First-principles data

[PBEsol+DMFT] HfTa2TiO8 [P2/m], at 5 GPa: electronic heat capacity coefficient γ = 46.54 mJ/(mol K²)
[PBEsol+DMFT] iron palladium platinum telluride (Fe2PdPtTe8) [C2/m], biaxially strained by +1% in the (001) plane: electronic heat capacity coefficient γ = 50.87 mJ/(mol K²)
[PBEsol+DMFT] cesium vanadium selenide (CsVSe2) [C2/c], (100) face, film thickness 10.5 Å: electronic heat capacity coefficient γ = 61.76 mJ/(mol K²)
[PBEsol+DMFT] intermetallic Nb2WAl [P4/mmm]: electronic heat capacity coefficient γ = 7.660 mJ/(mol K²)
[PBEsol+DMFT] Co3Ni [Pm-3m], (111) surface, 4.0 Å film: electronic heat capacity coefficient γ = 102.32 mJ/(mol K²)
[PBEsol+DMFT] V2ZrTaW4Si4 [Amm2]: electronic heat capacity coefficient γ = 31.13 mJ/(mol K²)
[PBEsol+DMFT] Zr2Ni2Sn [P42/mnm], (100) surface, 7.0 Å film: electronic heat capacity coefficient γ = 14.135 mJ/(mol K²)
[PBEsol+DMFT] intermetallic Ti4MoBi [C2/m], (100) face, film thickness 14.3 Å: electronic heat capacity coefficient γ = 19.950 mJ/(mol K²)
[PBEsol+DMFT] Cu3Au-type TiIr3, biaxially strained by -1% in the (001) plane: electronic heat capacity coefficient γ = 6.416 mJ/(mol K²)
[PBEsol+DMFT] CrRh5 [Cmmm], (010) surface, 5.6 Å film: electronic heat capacity coefficient γ = 33.858 mJ/(mol K²)
[PBEsol+DMFT] intermetallic Mn2Fe5Co [P3m1]: electronic heat capacity coefficient γ = 37.568 mJ/(mol K²)
[PBEsol+DMFT] intermetallic Lu2WMo [P4mm]: electronic heat capacity coefficient γ = 8.012 mJ/(mol K²)